Calculated properties

crystal, space group, case, theory, remark, result
Ag₆ClFSe₂, R3, -, r2SCAN shifted to the HSE06 gap, -, "calculated absorption threshold measured from the band-gap energy 0.61 eV; E_onset (direct absorption, α = 10/μm) 1.75 eV; optical absorption coefficient for vertical transitions at a wavelength of 589 nm 26 per μm; photovoltaic efficiency limit of a 0.5 μm film from direct optical transitions 16.0 %"
O₃SrV, P1̄, -, r2SCAN+U, -, effective hole mass at 20 degrees from the direction perpendicular to the a–c plane 7.1 m0; mh* (6° from a*) 21 m0; mh at 16° to [001] 30 m0
Ca4Th3UN8, R-3m, -, r²SCAN, -, ρ × λ (worst axis) 58.5 ×10⁻¹⁶ Ω m²; current spin polarization 18 %
Sr13Rh2, P-1, "(132) surface, ending in Sr (out of Sr9Rh2) over 2 Sr, Sr8Rh2 (out of Sr9Rh2) and 2 Sr", r²SCAN, -, work function φ 2.47 eV
Pm3̄m ScRh₃ (111)/P6₃/mmc Ru (0001) interface, -, -, r2SCAN+rVV10, -, work of interfacial separation 5.27 J/m²; minimum interfacial distance 2.62 Å; V_CPD -0.777 eV
AlAu₂GeLa, P4/nmm, -, r²SCAN, -, σ_abs/V for a small spherical nanoparticle in water at λ = 400–700 nm 17 μm²/μm³; σ_abs/V for a small spherical nanoparticle in water at λ = 700–1350 nm 7.5 μm²/μm³
P4̄m2 CdZnTe₂ (100) [zincblende (110)]/P2₁/m PbTi₃O₇ (100) heterostructure, -, -, r2SCAN+rVV10 with HSE06 band edges, -, valence band step from PbTi₃O₇ to CdZnTe₂ 1.27 eV; conduction band step from PbTi₃O₇ to CdZnTe₂ -0.49 eV
Pm3̄n W (110)/P4̄m2 InGaAs₂ (100) [zincblende (110)] interface, -, -, r2SCAN+rVV10, this method failed a lab check: work of separation, work of interfacial separation 3.10 J/m²
C₂CdHf₃, P6₃/mmc, "biaxial ε∥ = +2.4%, (112̄0) plane", r²SCAN, -, DOS within ~0.4 eV of EF 0.336 states/eV per atom; mean in-plane normal stress in the tension-positive convention 6.932 GPa
F₆PdZn, R3̄, "vacancy on the Pd sublattice, under the most favorable growth conditions for the defect", r2SCAN with HSE06 band edges, further charges may be stable, energy of formation for net charge 0 with the electron chemical potential at the VBM 7.21 eV; energy of formation for net charge -1 with the electron chemical potential at the VBM 9.14 eV; energy of formation for net charge -2 with the electron chemical potential at the VBM 12.78 eV; energy of formation for net charge -3 with the electron chemical potential at the VBM 16.39 eV; energy of formation for net charge -4 with the electron chemical potential at the VBM 20.80 eV
BeH₄KRb, Cmcm, -, r2SCAN shifted to the HSE06 gap, -, refractive index at 589 nm for light polarized along a 1.62; index of refraction along b at a wavelength of 589 nm 1.62; c-axis refractive index at 589 nm 1.63
BaSrY4Cu2O10, Pmc21, -, r²SCAN, -, ΔE to next VB (same spin) 0.00 eV
Mg2AuAg, Fm-3m, "Pd substituting for Au, 1 in 16", GGA-PBEsol, doubtful, substitution energy -0.12 eV
Rb₂Te₃, Pnma, "vacancy on the Te sublattice, 4c site (0.24, 0.25, 0.78), most favorable growth conditions for this defect", r2SCAN+rVV10 with HSE06 band edges, further charges may be stable, formation energy (EF = Eg/2) 0.71 eV
BaO₂Sr, R3̄m, Li on the Sr site, r2SCAN with HSE06 band edges, -, number of unpaired spins in charge state +1 0.00; number of unpaired spins in charge state 0 1; number of unpaired spins in charge state -1 0.00
AsBiMnO₅, P1̄, "(100) face, top layer BiO, then O", r2SCAN+U, -, μ_loc (topmost Mn atoms) 4.14 μB